DFT results

We ran rev-vdW-DF2 on trigonal HfZr₃STe₇ [P3m1] and found that its density of states within about 0.4 eV of the Fermi level is 0.328 states/eV per atom.
We ran v2-sregTM on orthorhombic ZrTi₃N₂ [Imma] and found that its density of states within about 0.4 eV of the Fermi level is 0.507 states/eV per atom.
We ran r2SCAN on tetragonal HfPd₆In [P4/mmm] (remark: doubtful: the average over energy may be far from the value at the Fermi level itself, and can even change the other way) and found that its density of states within about 0.4 eV of the Fermi level is 0.411 states/eV per atom.
We ran PBEsol on Ba2Cu4GeSb3 [C222] and found that its density of states within about 0.4 eV of the Fermi level is 0.341 states/eV per atom.
When tetragonal NbMoWAl [P4/mmm] (superlattice period 1 + 1) is calculated with mBEEF, the density of states within about 0.4 eV of the Fermi level is 0.835 states/eV per atom.
We ran OFR2 on an Ag substitutional on Au (Ag_{Au}) (next to 12 Au) in tetragonal NiAu₃ [P4/mmm] (substituted fraction x = 1/24) and found that its density of states within about 0.4 eV of the Fermi level is 0.918 states/eV per atom.
When a neutral Nb-on-Ru antisite (13-fold site) in NbRu3Si2 [P4/mmm] (24-atom cell) is calculated with LDA, the density of states within about 0.4 eV of the Fermi level is 0.508 states/eV per atom.
We ran LDA on Fe3CoSi4 [R3] and found that its density of states within about 0.4 eV of the Fermi level is 0.843 states/eV per atom, its spin polarisation near the Fermi level is -3.33 % and its largest spin moment on one atom is 0.338 μB.
When In4N2PAs [P1] is calculated with PBEsol, the density of states within about 0.4 eV of the Fermi level is 0.152 states/eV per atom.
We ran r2SCAN+D3(BJ) on HfTa2Pt2S10 [C2/m] (+4.5% biaxial strain in the (001) plane) and found that its density of states within about 0.4 eV of the Fermi level is 0.336 states/eV per atom, its energy relative to the unstrained cell is 20.84 meV/atom and its mean in-plane stress, positive in tension is 3.489 GPa.
We ran r2SCAN on Ga3Al5N7P [P3m1] (+0.75% shear strain between [1-100] and [0001]) and found that its density of states within about 0.4 eV of the Fermi level is 0.056 states/eV per atom, its energy relative to the unstrained cell is 0.182 meV/atom and its shear stress is 0.658 GPa.
We ran r2SCAN+D3(BJ) on orthorhombic CaTiH₅ [Imma] and found that its density of states within about 0.4 eV of the Fermi level is 0.143 states/eV per atom, its spin polarisation near the Fermi level is 71.51 % and its largest spin moment on one atom is 0.556 μB.
We ran HSE06 on phi-AgIn₂ [I4/mcm] and found that its density of states within about 0.4 eV of the Fermi level is 0.342 states/eV per atom.
We ran HSE12s on a neutral vacant Ga site (Va_{Ga}) in cubic Ir₂ZnGa [Fm3̄m] (periodic cell with 32 atoms) (remark: doubtful) and found that its density of states within about 0.4 eV of the Fermi level is 0.249 states/eV per atom.
When monoclinic NpSi₂ [C2/c] ((001) biaxial strain, ε = +4.5%) is calculated with HSE06, the density of states within about 0.4 eV of the Fermi level is 0.479 states/eV per atom.
We ran r2SCAN on cubic CuAl [Pm3̄m] and found that its density of states within about 0.4 eV of the Fermi level is 0.297 states/eV per atom and its highest zone-centre vibration of the computed cell is 328.7 cm⁻¹.
When LaSi3Ge2 [Imm2] is calculated with vdW-DF-cx, the density of states within about 0.4 eV of the Fermi level is 0.447 states/eV per atom.
When orthorhombic BaCo₂As₂ [Fmmm] is calculated with LDA, the density of states within about 0.4 eV of the Fermi level is 0.872 states/eV per atom.
We ran r2SCAN on neutral N at an interstitial site (Nᵢ) in tetragonal Ta₃W [P4/mmm] (periodic cell with 32 atoms) and found that its density of states within about 0.4 eV of the Fermi level is 0.928 states/eV per atom.
When monoclinic Co₂In₂SnBi [Cm] is calculated with HSE06, the density of states within about 0.4 eV of the Fermi level is 0.503 states/eV per atom.
We ran r2SCAN on 9R-BaRuO₃ (ε_biax = +2% in the (0001) plane, all other strains zero) and found that its density of states within about 0.4 eV of the Fermi level is 0.607 states/eV per atom, its energy relative to the unstrained cell is 8.201 meV/atom and its mean in-plane stress, positive in tension is 4.942 GPa.
When monoclinic HfZn₃AlGa₂ [C2/m] is calculated with r2SCAN+SOC, the density of states within about 0.4 eV of the Fermi level is 0.273 states/eV per atom and the energy of mixing from HfZn3Ga3 and HfZn3Al3 in the R-3m structure is -4.605 meV/atom.
We ran r2SCAN on a neutral vacant Se site (Va_{Se}) (site 1 of 8) in trigonal TiSnPt₂Se₈ [P3m1] (periodic cell with 36 atoms) and found that its density of states within about 0.4 eV of the Fermi level is 0.279 states/eV per atom.
We ran PBEsol on tetragonal V₂Ru₄GaSi [P4₂/mmc] and found that its density of states within about 0.4 eV of the Fermi level is 0.674 states/eV per atom, its spin polarisation near the Fermi level is 5.13 %, its largest spin moment on one atom is 0.138 μB and its energy of mixing from VRu2Ga and VRu2Si in the P42/mmc structure is -17.19 meV/atom.